* Ag2CdSiSe4 [I-42m, No. 121]: r2SCAN+rVV10 entropy of lattice vibrations at 50 K 75.2 J/(mol K), entropy of lattice vibrations at 100 K 152.8 J/(mol K), entropy of lattice vibrations at 200 K 262.4 J/(mol K), entropy of lattice vibrations at 298 K 335.2 J/(mol K), entropy of lattice vibrations at 600 K 470.4 J/(mol K), entropy of lattice vibrations at 1000 K 571.2 J/(mol K)
* BiCoSbO6 [P42nm]: r2SCAN+U energy above the convex hull 55 meV/atom, electronic density of states at the Fermi level N(E_F) 0.02 per eV per atom, band value of the electronic specific heat coefficient 0.54 mJ/(mol K²), ρ_calc 7.45 g/cm^3, E_form (SOC) -1.303 eV per atom
* RbDyS2 [R-3m, No. 166]: r2SCAN+rVV10 C_v(50 K) 33.6 J/(mol K), C_v(100 K) 64.8 J/(mol K), C_v(200 K) 88.0 J/(mol K), C_v(298 K) 94.0 J/(mol K), C_v(600 K) 98.4 J/(mol K), C_v(1000 K) 99.2 J/(mol K)
* SrCa2LaPt [P4/mmm, No. 123]: r2SCAN energy above the convex hull 32 meV/atom, crystal binding energy relative to isolated atoms 3.63 eV per atom, electronic density of states at the Fermi level N(E_F) 0.56 per eV per atom, band value of the electronic specific heat coefficient 6.60 mJ/(mol K²), ρ_calc 4.35 g/cm^3, E_form (SOC) -0.492 eV per atom